First-principles data

Calculations on a nearest-neighbor Sn_{Hf}–Sn_{Hf} pair in monoclinic hafnium dioxide with r2SCAN meta-GGA yield a metastable (0/-) charge transition level above the VBM of 3.96 eV, a metastable (-/2-) charge transition level above the VBM of 3.52 eV and a metastable (2-/3-) charge transition level above the VBM of 4.41 eV. Calculations on a nearest-neighbor Fe_{Ga}–C_{O} pair in monoclinic gallia with r2SCAN meta-GGA (remark: the host may rearrange around C_O–Fe_Ga(+5); C_O–Fe_Ga(+5) may not be converged) yield a metastable (5+/4+) charge transition level above the VBM of 1.26 eV. With r2SCAN meta-GGA, we obtain for a nearest-neighbor V_{Cd}–P_{Te} pair in cubic cadmium telluride (remark: P_Te–v_Cd(+3) can rearrange into a lower defect; P_Te–v_Cd can rearrange into a lower defect) a metastable (3+/2+) charge transition level above the VBM of 0.25 eV. Calculations on a nearest-neighbor Cd_{In}–Be_{In} pair in zincblende indium(III) phosphide (F4̄3m) with HSE06 hybrid DFT (remark: the host may rearrange around Be_In–Cd_In(0)) yield a metastable (0/-) charge transition level above the VBM of 0.48 eV and a metastable (0/-) charge transition level below the CBM of 0.88 eV. With r2SCAN meta-GGA, we obtain for Al on Zr's site next to Ca on Zr's site in monoclinic ZrO2 (P21/c) a metastable (2-/3-) charge transition level above the VBM of 1.07 eV. With r2SCAN meta-GGA, we obtain for a nearest-neighbor V_{O}–V_{Be} pair in α-beryllia (remark: v_Be–v_O(-4) is lower with its parts further apart; v_Be–v_O(-4) may not be converged) a metastable (3-/4-) charge transition level above the VBM of 8.56 eV. Calculations on F on O's site next to P on Si's site in Si2N2O (Cmc21) with r2SCAN meta-GGA yield a metastable (0/-) charge transition level above the VBM of 4.83 eV, a metastable (-/2-) charge transition level above the VBM of 4.26 eV and a metastable (2-/3-) charge transition level above the VBM of 5.56 eV. Calculations on a nearest-neighbor C_{N}–B_{Al} pair in wurtzite aluminum nitride with r2SCAN meta-GGA yield a metastable (2+/+) charge transition level above the VBM of 0.36 eV and a metastable (+/0) charge transition level above the VBM of 0.60 eV. With r2SCAN meta-GGA, we obtain for Y on Al's site next to interstitial O in α-Al2O3 (R-3c) (remark: Y_Al–O_i(-2) is lower with its parts further apart) a metastable (-/2-) charge transition level above the VBM of 3.34 eV.